Calculated properties

DFT (r2SCAN) run on orthorhombic potassium copper plutonium sulfide KCuPu2S4 in Cmcm, no. 63 finished: electron effective mass = 3.00 mₑ
r2SCAN+rVV10 run on monoclinic C10H16Br4Se in C2/c, no. 15 finished: electron effective mass = 32.00 mₑ